r²SCAN predicts that AgSbTeO6 in P-31c has an E(VB) − E(VB−1) of 0.00 eV. r²SCAN gives the Y-Ni-Ir compound Y2NiIr2 in Immm a free-carrier plasma energy without interband screening of 3.41 eV, a lowest unscreened intraband plasma energy over electric-field directions of 2.73 eV, a lowest plasmon energy of 13.46 eV, a Q_LSP (−ε′/ε″) at 633 nm of 0.06, a total solar absorptance of an opaque surface of 43 % and a VLT (10 nm film) of 25 %. r²SCAN predicts that silver sulfide (Ag3S2) in Fdd2 has a principal EFG component V_zz at the S site of -3.38 ×10²¹ V/m², a sulfur electric field gradient (EFG) asymmetry parameter of 0.74, an absolute value of eQV_zz/h at the sulfur nucleus of 5.67 MHz and a highest NQR transition frequency for S of 3.09 MHz. r2SCAN+U gives manganese palladium oxide (MnPd3O6) in Cmmm a 3d-projected electron count per Mn site in the occupied bands of 5.1, an occupied Mn 3d band centre relative to the VBM of -2.93 eV, a 4d-projected electron count per Pd site in the occupied bands of 8.1, an occupied Pd 4d band centre relative to the VBM of -3.91 eV, a 2p-projected electron count per O site in the occupied bands of 4.9 and an occupied O 2p band centre relative to the VBM of -4.44 eV. r²SCAN gives SrGeF6 in R-3m an E above hull of 0.0 meV per atom, a cohesive energy of 4.70 eV/atom and a density of 4.59 g cm⁻³. HSE06 gives a C atom occupying a N lattice site in Hf2ON2 in P1 (Wyckoff position 1a (0.98, 0.2, 0.92)) a donor level (+1/0) above E_v of 0.79 eV, a donor ionization energy (+1/0) of 2.38 eV, an acceptor ionization energy (0/-1) of 1.23 eV and an acceptor level (0/-1) below E_c of 1.94 eV. HSE06 predicts that LiGaAl2O2N2 in Pmc21 has a computed smallest direct gap of 4.66 eV, a computed fundamental gap including spin–orbit effects of 4.66 eV, a density of 3.78 g cm⁻³ and an energy relative to the most stable decomposition products of 19 meV per atom. r2SCAN+rVV10 gives the Ba-Mg-Bi compound BaMg5Bi4 in P-3m1 (at a temperature of 300 K) a phonon frequency at 50% of cumulative κ_lat (grain size 100 nm) of 44 cm^-1 and a phonon frequency at 90% of cumulative κ_lat (grain size 100 nm) of 92 cm^-1. r2SCAN+rVV10 gives amorphous Zn27.3Si10.7W3.3O58.7 (remark: a learned potential made the glass) a Cahill-Pohl minimum thermal conductivity at 300 K of 0.88 W/(m K), a Cahill minimum lattice thermal conductivity κ_min at high temperature of 0.97 W/(m K), a longitudinal acoustic (LA) sound velocity v_LA of 4.70 km/s and a shear wave speed of 2.44 km/s. r²SCAN predicts that Heusler CuAuZn2 in Fm-3m has a reflectance trough wavelength of 520 nm and a reflectance at the dip of 39 %. r²SCAN gives BaGaAsO in P63mc a main Raman peak position of 209 cm^-1, a percent of the area under the Raman spectrum due to the strongest band of 81, a Raman scattering efficiency of the most intense mode of 3200 ×10⁻⁹ per cm per sr, a sum of the scattering efficiencies of all Raman lines of 3900 ×10⁻⁹ per cm per sr and an average electronic contribution to the dielectric constant of 7.68. r²SCAN predicts that sodium calcium lanthanum sulfide (NaCa2LaS4) in P2/m has a minimum Ca–S interatomic distance of 2.83 Å, a minimum La–S interatomic distance of 2.86 Å and a minimum Na–S interatomic distance of 2.88 Å. PBEsol gives the Fe-Ni-Pt compound Fe6NiPt in P4/mmm a near-Fermi-level density of states (DOS, window half-width ≈ 0.4 eV) of 1.032 states/eV per atom, a spin polarization near the Fermi level of -47.55 % and a highest spin magnetic moment among all atomic sites of 2.663 μB. r2SCAN + SOC predicts that valence-band holes in ordered Mg0.25Zn0.75S in P-43m has a Seebeck coefficient S at T = 300 K and doping concentration 1e+18 cm⁻³ of 607 μV K⁻¹, a Seebeck coefficient S at T = 300 K and doping concentration 1e+19 cm⁻³ of 410 μV K⁻¹, a Seebeck coefficient S at T = 300 K and doping concentration 1e+20 cm⁻³ of 225 μV K⁻¹ and a Seebeck coefficient S at T = 300 K and doping concentration 1e+21 cm⁻³ of 79 μV K⁻¹. r²SCAN gives hafnium iridium nitride (Hf2IrN2) in I4/mmm an E_form of -1.57 eV/atom. HSE06 predicts that C14H14N4O7 in P21 has a computed electronic band gap of 2.61 eV.